With DFT (r2SCAN), we obtain for the SnCaTeO6(11-22) surface in P312 an E_surf of 1.15 J m⁻². Calculations on CoLaGe3 in I4mm with DFT (PBEsol) yield a minimum optical phonon frequency ω_min at the Γ point (imaginary modes negative) of 111.9 cm-1.